[r2SCAN+rVV10] RhSTe2Y4 [P2/m]: unit-cell volume = 206.7 Å³, number of atoms in the cell = 8
[PBEsol] S4SnTi [Imma]: unit-cell volume (Z = 4) = 508.5 Å³